When HfCl4 (hafnium(IV) chloride) (P2/c, monoclinic) is calculated with LDA, the cell volume V is 241.2 Å³, the number of atoms in the cell is 10 and the volume per atom is 24.12 Å³. When RbInSn (P4/nmm, tetragonal) is calculated with r²SCAN, the cell volume is 216.5 Å³ and the number of atoms in the cell is 6. We ran vdW-DF3-opt1 on Na4CsI5 (Immm, orthorhombic) and found that its cell volume V is 749.9 Å³ and its number of formula units Z is 2. When AgAuCl4 (silver tetrachloroaurate) (C2/m, monoclinic) is calculated with PET-OMAD-S+D3(BJ) (machine-learned potential), the volume of the conventional unit cell is 283.4 Å³, the number of atoms in the cell is 12 and the volume per atom is 23.62 Å³. We ran GGA-PBE on thortveitite-type manganous pyrophosphate and found that its unit cell volume is 262.6 Å³ and its number of atoms in the cell is 22. When Ag2PbGeS4 (I-4, tetragonal) is calculated with PET-MAD-S 1.6 (machine-learned potential), the unit cell volume (Z = 2) is 404.5 Å³ and the volume per atom is 25.28 Å³. When MnAlSi (I4mm, tetragonal) is calculated with r²SCAN, the unit cell volume is 71.22 Å³ and the number of formula units Z is 2. When CsNaBiSb (P2_12_12_1, orthorhombic) is calculated with r2SCAN+rVV10, the volume of the unit cell (Z = 4) is 661.1 Å³. When Cs2K2CdP2 (R-3m, rhombohedral) is calculated with LDA, the cell volume (hexagonal axes) is 779.1 Å³, the number of atoms in the cell is 21 and the volume per atom is 37.10 Å³. We ran r2SCAN+rVV10 on Mn3CoP3 (P2_1/m, monoclinic) and found that its unit cell volume (Z = 8) is 716.8 Å³ and its volume per atom is 12.80 Å³. When VCu3 (P4/mmm) is calculated with GGA-PBEsol, the volume of the conventional unit cell (4 atoms) is 46.78 Å³ and the volume per atom is 11.69 Å³. We ran PBEsol+D3 on SrMgSe2 (R-3m, rhombohedral) and found that its cell volume V (hexagonal axes) is 295.2 Å³ and its number of atoms in the cell is 12. When TaCrAlC (P-3m1, trigonal) is calculated with r²SCAN, the cell volume V is 101.4 Å³, the number of atoms in the cell is 8 and the volume per atom is 12.68 Å³. When B4Se3S3 (P-62c, hexagonal) is calculated with optB86b-vdW, the volume of the conventional unit cell is 457.2 Å³ and the number of formula units Z is 2. When KLaSn (P4/nmm, tetragonal) is calculated with r²SCAN, the volume of the conventional unit cell (6 atoms) is 271.4 Å³. We ran PET-OMat-S (machine-learned potential) on CdMgS2 (Pmn2_1, orthorhombic) and found that its conventional cell volume is 196.5 Å³ and its number of formula units Z is 2. When Zr4RhGe (I422, tetragonal) is calculated with GGA-PBEsol, the volume of the unit cell (Z = 2) is 230.5 Å³. We ran r²SCAN on Ta2AuAl3 (P6_3/mmc, hexagonal) and found that its cell volume (Z = 2) is 189.1 Å³. We ran rev-vdW-DF2 on V2NP (R-3m) and found that its cell volume V (hexagonal axes, Z = 3) is 133.1 Å³ and its volume per atom is 11.09 Å³. When In2SiGeO7 (Cm, monoclinic) is calculated with MACE-MPA-0+D3(BJ) (machine-learned potential), the volume of the conventional unit cell (22 atoms) is 279.6 Å³ and the volume per atom is 12.71 Å³. When RbTlAu2Te2 (C2/m, monoclinic) is calculated with PET-MAD-S 1.6 (machine-learned potential), the unit-cell volume is 383.0 Å³ and the number of formula units Z is 2. We ran LDA on 4H-SnS2 (P63mc) and found that its conventional cell volume is 131.2 Å³, its number of atoms in the cell is 6 and its volume per atom is 21.87 Å³. We ran GGA-PBEsol on Li2PtGa (F-43m, cubic) and found that its volume of the unit cell is 214.9 Å³, its number of formula units Z is 4 and its volume per atom is 13.43 Å³. We ran vdW-DF2 on Li (metallic lithium) (Fm-3m, cubic) and found that its volume of the unit cell (4 atoms) is 76.62 Å³. When Li4Be3V3O12Cl (P-43n, cubic) is calculated with r2SCANh, the conventional cell volume (Z = 2) is 569.5 Å³. When H4MnO2Cl2 (C2/m, monoclinic) is calculated with GGA-PBE, the conventional cell volume is 256.5 Å³ and the number of formula units Z is 2. We ran GFN1-xTB (tight binding) on InGa2PAs2 (P3m1, trigonal) and found that its unit cell volume is 144.2 Å³ and its number of formula units Z is 1. When Hg7InS6Cl5 (P-1, triclinic) is calculated with GGA-PBE, the unit-cell volume is 1074 Å³ and the number of atoms in the cell is 38. We ran GGA-PBE on Ni2GeSi (Pmc2_1, orthorhombic) and found that its conventional cell volume is 103.8 Å³ and its number of atoms in the cell is 8. We ran vdW-DF3-opt2 on TaS3 (tantalum trisulphide) (P2_1/m, monoclinic) and found that its unit cell volume is 143.4 Å³ and its number of formula units Z is 2. When Rh2NiGe (P4/mmm) is calculated with HSE, the unit cell volume is 51.22 Å³ and the number of atoms in the cell is 4. When MgPdInSn (P3m1, trigonal) is calculated with r²SCAN, the cell volume V is 91.96 Å³, the number of formula units Z is 1 and the volume per atom is 22.99 Å³.